[vdW-DF3-opt2] Hg3Bi2I2 in P-1: cell volume V = 267.4 Å³, number of atoms in the cell = 7
[r2SCAN+D3(BJ)] TeAs2 in P-3m1: unit-cell volume (9 atoms) = 222.2 Å³, volume per atom = 24.69 Å³
[r2SCAN] CaLa2ZrO6 in R3: cell volume V (hexagonal axes, 30 atoms) = 462.3 Å³
[vdW-DF3-opt2] Mg4RhNi in I422: cell volume = 211.8 Å³, number of atoms in the cell = 12
[SevenNet-0 (machine-learned potential)] CrZn2Te3 in Imm2: unit cell volume (Z = 2) = 359.1 Å³
[r2SCAN+rVV10] VSi3 in Pm-3n: cell volume (8 atoms) = 105.1 Å³
[LDA] CrNi2 in I4/mmm: cell volume V = 61.33 Å³, number of formula units Z = 2
[PBEsol] LaNb3Te3O18 in P-3m1: volume of the unit cell = 344.2 Å³, number of atoms in the cell = 25